crystal & space group & theory & remark & result \\
\hline
β-YDS & C2/m & PET-OMAD-S (machine-learned potential) & - & unit cell volume 285.0 Å³; number of atoms in the cell 22 \\
BP & P-6m2 & LDA & - & unit cell volume 61.46 Å³; number of atoms in the cell 4; volume per atom 15.36 Å³ \\
intermetallic HgSn & Pm$\bar{3}$m & LDA & - & unit cell volume 47.69 Å³; number of formula units Z 1 \\
hafnium zirconium oxide HfZrO & P3m1 & MACE-MPA-0 (machine-learned potential) & - & unit cell volume 47.32 Å³; number of atoms in the cell 3; volume per atom 15.77 Å³ \\
Hf$_{3}$CN$_{2}$ & Immm & PET-MAD-S 1.6 (machine-learned potential) & - & unit cell volume 143.2 Å³; number of atoms in the cell 12 \\
tantalum tungsten arsenide Ta$_{4}$W$_{3}$As$_{2}$ & I4/mmm & r²SCAN & - & unit cell volume (Z = 2) 308.0 Å³ \\
magnesium orthostannate & C2/m & LDA & - & unit cell volume (14 atoms) 177.0 Å³ \\
GdYSb2 & R-3m & PBE & - & unit cell volume (hexagonal axes) 364.2 Å³; number of atoms in the cell 12 \\
hafnium zirconium ruthenium nitride HfZr$_{3}$Ru$_{2}$N$_{6}$ & P$\bar{3}$m1 & PBE & - & unit cell volume (12 atoms) 143.5 Å³ \\
YInAs$_{4}$Al$_{2}$N$_{8}$ & Cm & PBE & - & unit cell volume (Z = 2) 451.8 Å³ \\
tin niobium telluride Sn$_{3}$NbTe$_{5}$ & P1 & r2SCAN+rVV10 & - & unit cell volume (Z = 5) 1370 Å³ \\
Sn$_{2}$OF$_{2}$ & C2/m & rev-vdW-DF2 & - & unit cell volume (20 atoms) 377.8 Å³; volume per atom 18.89 Å³ \\
yttrium sulfide fluoride & Pnma & PBEsol & - & unit cell volume (12 atoms) 239.9 Å³; volume per atom 20.00 Å³ \\
CdAt2 & R-3m & HSE06+D3 & - & unit cell volume (hexagonal axes) 713.0 Å³; number of atoms in the cell 18 \\
intermetallic Rh$_{3}$Pt$_{8}$Cu$_{2}$ & P$\bar{1}$ & r²SCAN & - & unit cell volume (13 atoms) 187.6 Å³; volume per atom 14.43 Å³ \\
intermetallic Rb$_{2}$Au$_{5}$In$_{3}$ & C2/m & r²SCAN & - & unit cell volume (40 atoms) 1045 Å³ \\
BeCdO2 & P-4m2 & r2SCAN+D3(BJ) & - & unit cell volume (4 atoms) 42.36 Å³; volume per atom 10.59 Å³ \\
dititanium carbide & Fd$\bar{3}$m & LAK & - & unit cell volume (48 atoms) 656.3 Å³; volume per atom 13.67 Å³ \\
2H-tungsten telluride & - & LDA & - & unit cell volume (6 atoms) 143.3 Å³ \\
Mo3Pd & Pm-3m & MACE-MPA-0 (machine-learned potential) & - & unit cell volume (Z = 1) 62.48 Å³ \\
Heusler ScPd2Sn & Fm-3m & LDA & - & unit cell volume 265.8 Å³; number of formula units Z 4 \\
intermetallic VAuGa & P$\bar{6}$2m & BEEF-vdW & not the ground state & unit cell volume 151.6 Å³; number of atoms in the cell 9; volume per atom 16.84 Å³ \\
AgIn$_{2}$AsTe$_{2}$ & I$\bar{4}$m2 & r2SCAN+rVV10 & - & unit cell volume (12 atoms) 378.7 Å³ \\
yttrium scandium indium nitride Y$_{6}$ScInN$_{8}$ & C2/m & LDA & - & unit cell volume 428.9 Å³; number of formula units Z 2 \\
CsRbHf4Zr4N10 & Pm & r²SCAN & - & unit cell volume 274.6 Å³; number of atoms in the cell 20 \\
Fe2Mo3O8 & P63mc & AM05 & - & unit cell volume (26 atoms) 280.8 Å³ \\
lutetium gold germanide LuAuGe & P6$_{3}$mc & MS2 & - & unit cell volume (Z = 2) 116.1 Å³ \\
intermetallic Zr$_{2}$TiAu & P4/mmm & PBEsol & - & unit cell volume 77.46 Å³; number of formula units Z 1 \\
RbKSc$_{2}$As$_{2}$O & I4mm & r²SCAN & - & unit cell volume 335.5 Å³; number of formula units Z 2 \\
intermetallic PtAg$_{3}$ & P2/m & PBE & - & unit cell volume 68.83 Å³; number of formula units Z 1 \\
francium potassium silver antimonide FrK$_{2}$Ag$_{3}$Sb$_{2}$ & R$\bar{3}$m & PBEsol & - & unit cell volume (hexagonal axes) 763.5 Å³; number of atoms in the cell 24 \\
GeSi$_{7}$ & R3m & r²SCAN & - & unit cell volume (hexagonal axes) 489.7 Å³; number of formula units Z 3; volume per atom 20.40 Å³ \\